{"compound": "Cu2HgO2", "space_group": "P4_12_12", "system": "temperature: 600, bands: hse06, carriers: holes, doping: 19", "method": "AMSET without the carriers' screening of phonons (r²SCAN's bands fitted to HSE06's, with spin-orbit coupling)", "S (AMSET, p = 10¹⁹ cm⁻³, T = 600 K) [μV K⁻¹]": 572, "AMSET power factor S²σ at optimal hole doping at 600 K [μW/(cm K²)]": 7.3, "(S²σ)_max for hole doping along the highest-PF axis (AMSET, T = 600 K) [μW/(cm K²)]": 10.9, "p-type power factor anisotropy at 600 K (AMSET, best-axis peak over worst-axis value at the same doping)": 2.0, "peak p-type ZT at 600 K with an assumed lattice thermal conductivity": 0.37}